Computed values

At the r2SCAN+rVV10 and r2SCAN level, rubidium phosphide (Rb₂P₃) (Fmmm, #69) shows an average ħω_LO of 18 meV.

According to r²SCAN, magnesium zinc sulfide (MgZnS₂) (P3m1, #156) has an average ħω_LO of 46 meV.

According to r2SCAN+rVV10 and r2SCAN, TiOF2 (C2221) has an average ħω_LO of 84 meV.

According to r2SCAN+rVV10 and r2SCAN, MgCaBaSbP (Cmc2₁, #36) has an average ħω_LO of 26 meV.

According to r²SCAN, ScNbPt₂Sn₂ intermetallic (Pmn2₁, #31) has an average ħω_LO of 26 meV.

At the r2SCAN+rVV10 and r2SCAN level, 2H-WSe₂ shows an average ħω_LO of 32 meV.

According to r²SCAN, SrPtO3 (Cmcm) has an average ħω_LO of 53 meV.

At the r²SCAN level, LiDyS2 (R-3m) shows an average ħω_LO of 43 meV.

At the r2SCAN+rVV10 and r2SCAN level, wurtzite ZnTe (P63mc) shows an average ħω_LO of 26 meV.

At the r²SCAN level, PtZnTeO₆ (P4₂nm, #102) shows an average ħω_LO of 64 meV.

At the r²SCAN level, Mg2ZnS3 (Cc) shows an average ħω_LO of 49 meV.

According to r²SCAN, CsAuF4 (Immm) has an average ħω_LO of 19 meV.